Computed values

Q: What does r2SCAN meta-GGA give for tetragonal KHF2 (remark: the highest polar mode's)?
A: The zone-center transverse-optic mode frequency ω_TO is 1464 cm^-1.